DFT results

PBEsol predicts that Fe2Pt3Cu2 [C2/m] has an average of the 12 shortest interatomic distances from the Cu site of 2.663 angstrom.